DFT results

| compound | space group | method | result |
|---|---|---|---|
| CsNa2As | R-3m | AM05 | cell volume (hexagonal axes) 405.4 Å³; number of formula units Z 3 |
| Pt7Cu | Fm-3m | PBE | cell volume (32 atoms) 487.0 Å³; volume per atom 15.22 Å³ |
| alpha-Bi2O3 | P21/c | r2SCAN+D4 | volume of the unit cell 328.0 Å³; number of formula units Z 4 |
| Pd3CuO | Pm-3m | SevenNet-0 (machine-learned potential) | unit cell volume 66.92 Å³; number of formula units Z 1; volume per atom 13.38 Å³ |